At the r2SCAN+SOC level, free holes in Pb4TiO6 (No. 9) shows a thermoelectric power (TEP) at 600 K with doping of 1e+18 per cubic centimetre of 728 μV K⁻¹, a thermoelectric power (TEP) at 600 K with doping of 1e+19 per cubic centimetre of 530 μV K⁻¹, a thermoelectric power (TEP) at 600 K with doping of 1e+20 per cubic centimetre of 331 μV K⁻¹ and a thermoelectric power (TEP) at 600 K with doping of 1e+21 per cubic centimetre of 130 μV K⁻¹.
According to DFT-r2SCAN, K2Ga2O(PO4)2 (P-1) has a density-of-states mass of conduction electrons of 0.53 m_0, an effective density of states for electrons at T = 300 K of 9.7e+18 cm^-3, an E_CB2 − E_CB1 of 2.88 eV, a mh* of 6.8 m_0, a hole density-of-states effective mass of 6.9 m_0 and a NV (300 K) of 4.5e+20 cm^-3.